Q: What does r2SCAN+U give for F6HgNa2Ni [P2_1/c, No. 14]?
A: The energy above the hull (EAH) is 24 meV/atom, the mass per unit volume is 5.39 g/cm^3 and the heat of formation with spin-orbit effects included is -2.356 eV per atom.

Q: What does DFT-r2SCAN give for Rh9V2W [R-3m, No. 166]?
A: The B0 is 289 GPa.

Task: estimate the r2SCAN+rVV10 result for Au2F12Ra [P-4m2, No. 115].
Answer: EFG tensor eigenvalue Vzz for Ra -6.23 ×10²¹ V/m² and radium electric field gradient (EFG) asymmetry parameter 0.00

Task: estimate the DFT-r2SCAN result for Pd2SiY [Pnma, No. 62].
Answer: electron-phonon coupling parameter λep 0.34, relative contribution of the three lowest phonon branches to λ 18 %, SC transition temperature (Tc) 0.00 K, Tc (anisotropic) 0.00 K, renormalized Sommerfeld coefficient γ0(1 + λep) 4.3 mJ/(K² mol of formula units) and spin-summed density of states at the Fermi energy 0.35 per eV per atom

Q: What does DFT-r2SCAN give for the Ga_{Hf}-Si_{Hf} associate in ordered Hf0.5Zr0.5O2 [Pc, No. 7] (ordered alloy) (remark: the host may rearrange around Ga_Hf–Si_Hf(+1))?
A: The donor level (+1/0) above Ev is 0.04 eV.

Task: estimate the DFT-r2SCAN result for ZrTi3N4 [Cmmm].
Answer: superconducting energy gap 2.1 meV, relative spread of SC gap values 35 %, London penetration depth λL 37 nm, superconducting coherence length 39 nm, renormalized Sommerfeld coefficient γ0(1 + λep) 14 mJ/(K² mol of formula units) and spin-summed density of states at the Fermi energy 0.41 per eV per atom

Task: estimate the DFT-PBEsol result for CaZnIn5 [P4/mmm].
Answer: minimum optical phonon frequency ω_min at the Γ point (imaginary modes negative) 48.34 1/cm, 300 K lattice-scattering resistivity in the basal plane 12.64 uOhm cm, c-axis ρe-ph at 300 K 16.90 uOhm cm, electron-phonon coupling constant λ 0.580 and 300 K electron mean free path 8.817 nm

Task: estimate the DFT-HSE06 result for the (100) facet of C5Ta4W [C2/m, No. 12] (thickness t = 4.5 Å).
Answer: WF 4.32 eV

Q: What does r2SCAN+rVV10 give for GdKSe2 [R-3m, No. 166]?
A: The energy above the hull (EAH) is 0.0 meV/atom, the cohesive energy per atom is 4.68 eV per atom and the mass per unit volume is 5.05 g/cm^3.

Q: What does r2SCAN+rVV10 give for the cubic CsHgF3(100)/cubic Si(111) interface?
A: The work of separation W_sep is 3.08 J m⁻² and the smallest cross-interface atomic separation is 1.62 Å.

Q: What does MACE-MPA-0 (machine-learned potential) give for Be2N3P [Cmc2_1, No. 36] (ε_[001] = -0.75%, uniaxial)?
A: The atomic volume is 7.9 Å^3/atom.

Q: What does DFT-r2SCAN give for RbLiCuAs [P21/m] (+1% biaxial strain in the (001) plane)?
A: The atomic volume is 25.7 Å^3/atom.